Computed values

monoclinic MgTa2N4 in Cc | r2SCAN meta-GGA | cell volume V 343.0 Å³ | number of atoms in the cell 28
monoclinic YInS3 in P2_1/m | r2SCAN meta-GGA | cell volume V (Z = 2) 278.1 Å³ | volume per atom 27.81 Å³
monoclinic CsO2Cl in C2/c | GGA-PBEsol (remark: doubtful) | cell volume V (Z = 4) 433.2 Å³
Tl2SeBr4Cl2 in I4/mmm | HSEsol | cell volume V 517.7 Å³ | number of formula units Z 2 | volume per atom 28.76 Å³
cubic Th3Ni3Sb4 in I-43d | r2SCAN+rVV10 | cell volume V 878.8 Å³ | number of formula units Z 4
cubic ThSn in Fm-3m | GGA-PBE | cell volume V (8 atoms) 263.7 Å³
CdCl2-type MnCl2 | r2SCAN+U | cell volume V (hexagonal axes) 218.0 Å³ | number of atoms in the cell 9
Mg2Ni3Al in R-3m | r2SCAN meta-GGA | cell volume V (hexagonal axes, 18 atoms) 244.1 Å³
monoclinic Cu2AlGaS4 in C2 | r2SCAN meta-GGA | cell volume V 295.4 Å³ | number of formula units Z 2
tetragonal MgCN2 in I-42d | PET-OMat-S (machine-learned potential) | cell volume V (Z = 8) 457.3 Å³
MnRu3 in P63/mmc | MACE-MPA-0 (machine-learned potential) | cell volume V (Z = 2) 107.1 Å³
rhombohedral Pb2Zn3Se4Te in R3m | r2SCAN meta-GGA | cell volume V (hexagonal axes) 870.2 Å³ | number of formula units Z 3
hexagonal Ga2SeS in P-6m2 | SevenNet-l3i5+D3(BJ) (machine-learned potential) | cell volume V 182.8 Å³ | number of formula units Z 2
tetragonal Sc2NiAl8 in P4/mmm | GGA-PBEsol | cell volume V (11 atoms) 179.1 Å³ | volume per atom 16.28 Å³
monoclinic Mg3LuSc2N3O3 in C2/m | SevenNet-0 (machine-learned potential) | cell volume V 271.7 Å³ | number of formula units Z 2
tetragonal CsCuF3 in I4/mcm | PET-MAD-S 1.6 (machine-learned potential) | cell volume V (20 atoms) 325.8 Å³
trigonal ZrTa2C3 in P-3m1 | GGA-PBE | cell volume V 70.29 Å³ | number of atoms in the cell 6
tetragonal In2GaAlAs4 in P-4m2 | DFT-LDA | cell volume V 196.6 Å³ | number of formula units Z 1
triclinic CdIn2SeTe3 in P1 | r2SCAN meta-GGA | cell volume V (7 atoms) 242.6 Å³
cubic Hf2PdCu in Fm-3m | GGA-PBE | cell volume V 285.4 Å³ | number of formula units Z 4
monoclinic ordered Ni5Sn0.5Si0.5 in C2/m | N12 (remark: doubtful) | cell volume V (24 atoms) 266.7 Å³
R8 Ge | PET-OMAD-S (machine-learned potential) | cell volume V (hexagonal axes) 489.3 Å³ | number of atoms in the cell 24 | volume per atom 20.39 Å³
rhombohedral NaRhF6 in R-3 | r2SCAN meta-GGA | cell volume V (hexagonal axes, Z = 3) 337.1 Å³
GeTi2O6 in C222 | MACE-MPA-0 (machine-learned potential) | cell volume V 345.2 Å³ | number of formula units Z 2